Calculated properties

r²SCAN+rVV10 predicts that tetragonal InGaAs2(001) [zincblende (100)] with a tetragonal zinc germanium arsenide (100) overlayer, coincidence cell 3 has a shortest interfacial contact distance of 2.43 Å.

r²SCAN predicts that orthorhombic Ir2 Ti1 in Cmmm, orthorhombic has a Ti-3d N(EF) per eV per Ti atom of 0.42 and an Ir-5d N(EF) per eV per Ir atom of 0.51.